{"formula": "a-(HfO2)0.684(Ta2O5)0.316", "xc": "r2SCAN with HSE06's shift", "remark": "a learned potential made the glass", "calculated optical band gap (Tauc) [eV]": 4.70, "index of refraction at 633 nm": 2.143}
{"formula": "SnxSr1−xTe (x = 0.486)", "sg": "Fm-3m", "case": "random alloy", "xc": "r2SCAN+rVV10", "formation energy [eV/atom]": -1.1}
{"formula": "WNi9Sn2", "sg": "P4/mmm", "xc": "r²SCAN", "Vzz at the W nucleus [×10²¹ V/m²]": 7.24, "electric field gradient asymmetry η at the tungsten nucleus": 0.00, "Vzz at the Sn nucleus [×10²¹ V/m²]": 1.56, "electric field gradient asymmetry η at the tin nucleus": 0.00}
{"formula": "KNa2RhF8", "sg": "P2/m", "xc": "r²SCAN", "spontaneous magnetization [T]": 0.041, "spin polarization at EF [%]": -79}
{"formula": "Y8FeGa2", "sg": "C2/m", "xc": "r²SCAN", "Vzz at the Fe nucleus [×10²¹ V/m²]": -4.84, "electric field gradient asymmetry η at the iron nucleus": 0.08, "Vzz at the Ga nucleus [×10²¹ V/m²]": 2.40, "electric field gradient asymmetry η at the gallium nucleus": 0.70, "Ga quadrupolar coupling magnitude [MHz]": 9.91, "highest-frequency Ga NQR line [MHz]": 5.34}
{"formula": "Cs2Zn3S4", "sg": "Ibam", "case": "holes", "xc": "r2SCAN with spin–orbit coupling", "largest ratio of power factor to scattering time at 300 K [×10¹⁰ W/(m K² s)]": 10}
{"formula": "Zr2FeSb", "sg": "P21/m", "xc": "r²SCAN", "DOS(EF) (with SOC) [per eV per atom]": 0.65}
{"formula": "C20H26CoF8N4O10", "sg": "P-1", "xc": "r2SCAN+rVV10", "stiffness matrix element C11 [GPa]": 17.8, "stiffness matrix element C12 [GPa]": 13.8, "stiffness matrix element C13 [GPa]": 11.0, "stiffness matrix element C22 [GPa]": 37.8, "stiffness matrix element C23 [GPa]": 17.4, "stiffness matrix element C33 [GPa]": 38.4}
{"formula": "La3Cu2Zn3", "sg": "Cmcm", "xc": "r²SCAN", "width of the hyperbolic region [eV]": 0.00, "average interband dielectric loss factor ε″ over the 800–2500 nm band": 51}
{"formula": "BaSrCaB2O6", "sg": "Cm", "xc": "r2SCAN+D4", "orientationally averaged electronic relative permittivity εr,∞": 3.137, "directionally averaged long-wavelength refractive index": 1.771}
{"formula": "Al2Si2O5(OH)4", "sg": "Cc", "case": "(010) surface plane, terminated by SiO (out of AlSiO2H), with O, O, H, AlOH (out of AlSiO2H) and SiO2 beneath, from the bulk band edges", "xc": "r2SCAN+rVV10", "valence band maximum below the vacuum level [eV]": 8.2}
{"formula": "BaPdCl5", "sg": "Immm", "xc": "r2SCAN+rVV10", "energy above the convex hull [meV atom⁻¹]": 17, "E_coh [eV/atom]": 3.56, "volumetric mass density [g/cm³]": 3.87}
{"formula": "Sc2Mo4Si5", "sg": "Ibam", "xc": "r²SCAN", "Sc 3d PDOS at EF (states/eV/Sc atom)": 0.39, "Mo 4d PDOS at EF (states/eV/Mo atom)": 0.87, "Si 3p PDOS at EF (states/eV/Si atom)": 0.080}
{"formula": "2H-WSe2", "case": "Vac_{W}-Vac_{W}", "xc": "HSE", "remark": "v_W–v_W(-3) may not be converged", "pairing energy for Vac_{W}^{-2} + Vac_{W}^{-1} -> (Vac_{W}-Vac_{W})^{-3} (isolated defects minus complex) [eV]": 1.68}
{"formula": "Bi4Ge6O17Se", "sg": "P1", "xc": "r2SCANh", "calculated electronic band gap [eV]": 4.0}
{"formula": "Ti3TaPd2", "sg": "P4/mmm", "xc": "r²SCAN", "average net Bader charge per Ti atom [e]": 1.19, "average net Bader charge per Ta atom [e]": -0.89, "average net Bader charge per Pd atom [e]": -1.34}
{"formula": "SrPd4F12", "sg": "Im-3", "xc": "r²SCAN", "mean Bader basin volume V_Bader of Sr [Å³]": 15.3, "mean Bader basin volume V_Bader of Pd [Å³]": 13.8, "mean Bader basin volume V_Bader of F [Å³]": 14.2}
{"formula": "amorphous Ge15As10Te46Se29", "xc": "r2SCAN+rVV10", "remark": "a learned potential made the glass; this method failed its lab check; its conductivities tend to be low", "100 K thermal conductivity by the Allen-Feldman (AF) method [W/m·K]": 0.117, "150 K thermal conductivity by the Allen-Feldman (AF) method [W/m·K]": 0.121, "200 K thermal conductivity by the Allen-Feldman (AF) method [W/m·K]": 0.123, "250 K thermal conductivity by the Allen-Feldman (AF) method [W/m·K]": 0.124, "400 K thermal conductivity by the Allen-Feldman (AF) method [W/m·K]": 0.125, "500 K thermal conductivity by the Allen-Feldman (AF) method [W/m·K]": 0.125}
{"formula": "LaAgTe2", "sg": "P-421m", "xc": "r2SCAN+rVV10 shifted to the HSE06 gap", "index of refraction at 589 nm for light polarized perpendicular to the c-axis": 3.50, "index of refraction along c at a wavelength of 589 nm": 3.43}
{"formula": "CaMg3Ag2", "sg": "P63/mmc", "xc": "r²SCAN", "R at λ = 450 nm [%]": 78, "R at λ = 550 nm [%]": 74, "R at λ = 633 nm [%]": 76, "R at λ = 650 nm [%]": 76}
{"formula": "Ca2AlO3Cl", "sg": "P4/nmm", "xc": "HSE", "calculated electronic band gap [eV]": 5.7}
{"formula": "Sc6InS4", "sg": "Cmcm", "xc": "r²SCAN", "R at λ = 450 nm [%]": 35, "R at λ = 550 nm [%]": 49, "R at λ = 633 nm [%]": 57, "R at λ = 650 nm [%]": 58}
{"formula": "YbIn2Se4", "sg": "Cccm", "case": "electrons", "xc": "r2SCAN with spin–orbit coupling", "remark": "The undoped crystal's own electrons and holes change the coefficient by 10 μV/K or more up to 10²⁰ per cm³ at 300 K, up to 10²¹ at 600 K and up to 10²¹ at 900 K, and the second set's often at heavier doping and lower temperature too. Those values hang on the overlap, and on giving electrons and holes the same relaxation time. r2SCAN can close a real gap. HSE06 gives these bands a gap of 0.88 eV", "Seebeck coefficient (1e+18 cm⁻³ doping, 600 K) [μV K⁻¹]": -76, "Seebeck coefficient (1e+19 cm⁻³ doping, 600 K) [μV K⁻¹]": -76, "Seebeck coefficient (1e+20 cm⁻³ doping, 600 K) [μV K⁻¹]": -74, "Seebeck coefficient (1e+21 cm⁻³ doping, 600 K) [μV K⁻¹]": -57}
{"formula": "MnP3O9", "sg": "P212121", "xc": "HSE", "maximum absolute local magnetic moment on Mn (atomic-sphere integration) [Bohr magnetons]": 3.34}
{"formula": "GdErH2Br4", "sg": "P-6m2", "xc": "r2SCAN+rVV10", "electron density-of-states effective mass [m0]": 26, "effective DOS Nc (T = 300 K) [cm^-3]": 3.2e+21, "spacing of the two lowest conduction bands in the spin channel of the CBM [eV]": 0.00, "mh* [m0]": 1.6, "hole DOS mass mdh [m0]": 2.0, "valence-band effective DOS at 300 K [cm^-3]": 7.3e+19}
{"formula": "amorphous Al50Si50 oxynitride with 11% N", "xc": "r2SCAN+rVV10", "remark": "a learned potential made the glass", "gravimetric density [g/cm³]": 2.723, "elastic modulus [GPa]": 118, "cation coordination number (mean)": 4.22, "bond length (mean) [angstrom]": 1.734, "per-atom formation energy [eV/atom]": -2.81}
{"formula": "BaGeO3", "sg": "P212121", "case": "barium diffusion via vacancies, ion charge: 2, path: the easiest that leads in all three directions", "xc": "r2SCAN on a learned potential's paths", "energy barrier for 3D migration [eV]": 1.45}
{"formula": "Gd3Zn11", "sg": "Immm", "xc": "r²SCAN", "spontaneous magnetization [T]": 1.07, "spin polarization at EF [%]": -11}
{"formula": "Ho4RhIn", "sg": "F-43m", "xc": "r²SCAN", "modulus of rigidity (G) [GPa]": 34.9, "Young's modulus E [GPa]": 89.4, "ν": 0.28, "volumetric mass density [g/cm³]": 9.45, "K [GPa]": 68.4, "elastic anisotropy index Aᵁ": 0.00}
{"formula": "alpha-Al2O3", "sg": "R-3c", "case": "N_{O}-Cu_{i}", "xc": "HSE", "trap level Et − Ev (+3/+2) [eV]": 0.63, "trap depth Ec − Et (+3/+2) [eV]": 7.48, "trap level Et − Ev (+2/+1) [eV]": 1.60, "trap depth Ec − Et (+2/+1) [eV]": 6.51, "trap level Et − Ev (+1/0) [eV]": 3.81, "trap depth Ec − Et (+1/0) [eV]": 4.30}
{"formula": "TaVAl6", "sg": "Amm2", "xc": "PET-OMAD-S (machine-learned potential)", "volume [Å³/atom]": 15}
{"formula": "Ge2TeSe", "sg": "R3m", "case": "N_{Se} defect, under the most favorable growth conditions for the defect", "xc": "r2SCAN+rVV10 with HSE06 band edges", "formation energy with the Fermi level at midgap [eV]": 1.91}